DFT results

compound; symmetry; method; remark; result
intermetallic Ca2TlIn; Fm-3m; DFT-r2SCAN; -; "cell volume 457.0 Å³; number of atoms in the cell 16"
cesium barium tin telluride Cs2BaSnTe4; I-42m; r2SCAN+rVV10; -; "cell volume 679.8 Å³; number of formula units Z 2"
intermetallic Pt2AgGa; P4/mmm; vdW-DF3-opt2; -; "cell volume V 61.66 Å³; number of atoms in the cell 4; volume per atom 15.42 Å³"
magnesium vanadium oxide Mg2VO3; C2/m; DFT-r2SCAN; -; "unit cell volume 343.4 Å³; number of atoms in the cell 36"
Na2S (sodium sulfide); P4_2/mnm; DFT-PBEsol; -; "unit cell volume 162.3 Å³; number of atoms in the cell 6"
As1 In3 Sb2; I-4m2; PET-OMAD-S (machine-learned potential); -; "cell volume (Z = 2) 388.8 Å³; volume per atom 32.40 Å³"
CaCu3Mn4O12; Im-3; PBE+U; -; "volume of the unit cell 405.6 Å³; number of atoms in the cell 40"
sodium nickel oxide Na2Ni3O5; P-1; r2SCAN+U; -; unit cell volume (20 atoms) 191.6 Å³
GaAl2PAs2; P3m1; GFN1-xTB (tight binding); -; cell volume (Z = 1) 133.0 Å³
intermetallic Sr8Sc; I4/mmm; DFT-r2SCAN; -; "volume of the unit cell 938.2 Å³; number of atoms in the cell 18"
B2 Bi1 K1 O6; R-3; SevenNet-0 (machine-learned potential); -; "conventional cell volume (hexagonal axes) 424.5 Å³; number of atoms in the cell 30; volume per atom 14.15 Å³"
strontium rhodium oxide Sr3Rh2O7; I4/mmm; DFT-r2SCAN; -; volume of the conventional unit cell (24 atoms) 313.2 Å³
iridium hafnium tantalum oxide IrHf2TaO8; Cmm2; MACE-MPA-0 (machine-learned potential); -; unit-cell volume (24 atoms) 293.4 Å³
Cs1 Ir1 Pt3 S6 Te2; P-3m1; r2SCAN+rVV10; -; unit cell volume (13 atoms) 359.3 Å³
cobalt platinum silicide Co2PtSi6; P-3m1; SevenNet-0 (machine-learned potential); -; cell volume V (9 atoms) 125.8 Å³
intermetallic Mg2AuRh; P4/mmm; mBEEF; -; cell volume V (Z = 1) 62.10 Å³
Cd2Hg2Se3Te; P3m1; r2SCAN+rVV10; -; "volume of the unit cell 241.5 Å³; number of formula units Z 1; volume per atom 30.19 Å³"
monoclinic scandium oxyfluoride; P2_1/c; DFT-r2SCAN; -; "volume of the conventional unit cell 137.0 Å³; number of atoms in the cell 12"
LiNiO2 (lithium nickel oxide); P4/mmm; DFT-PBE; -; "unit cell volume (4 atoms) 32.24 Å³; volume per atom 8.060 Å³"
sodium calcium dysprosium fluoride NaCaDyF6; P3; DFT-r2SCAN; -; "volume of the unit cell 108.5 Å³; number of atoms in the cell 9"
calcium tin cadmium oxide CaSnCd2O4; Pmm2; SOGGA; doubtful: it relaxed to a cell whose proportions differ from the given one's by over 8%; "unit cell volume (Z = 1) 137.7 Å³; volume per atom 17.21 Å³"
MgSeO4; Cmcm; DFT-r2SCAN; -; unit-cell volume (24 atoms) 290.2 Å³
Sc3Pd2Ga; P4/mmm; vdW-DF3-opt1; -; "conventional cell volume (6 atoms) 106.1 Å³; volume per atom 17.69 Å³"
intermetallic TiV3Mn4; Pmmm; DFT-PBEsol; -; "unit cell volume 93.69 Å³; number of formula units Z 1; volume per atom 11.71 Å³"